Simulation summary

Q: What does r²SCAN give for Pd5Zn (Cmmm)?
A: The volume scaling exponent of the magnetic moment is 7.06 and the bulk modulus under hydrostatic loading is 176 GPa.

Task: estimate the r²SCAN result for intermetallic Sc<sub>2</sub>CoGa (Fm-3m, #225).
Answer: volume scaling exponent of the magnetic moment 0.76 and bulk modulus under hydrostatic loading 92.5 GPa

Q: What does r²SCAN+U give for Mn<sub>3</sub>TiP<sub>6</sub>Te<sub>2</sub>O<sub>24</sub> (R3, #146)?
A: The volume scaling exponent of the magnetic moment is 0.02 and the bulk modulus under hydrostatic loading is 60.2 GPa.

Q: What does r²SCAN+U give for Ba4YMn3O12 (R-3m)?
A: The volume scaling exponent of the magnetic moment is 0.54 and the bulk modulus under hydrostatic loading is 117 GPa.